Computed values

compound, space group, method, density of states within about 0.4 eV of the Fermi level [states/eV per atom]
Ga3Ir2Sc3, "P31m, no. 157", HSE06 hybrid DFT, 0.504
PPdTi, "Pnma, no. 62", MS-B86bl, 0.682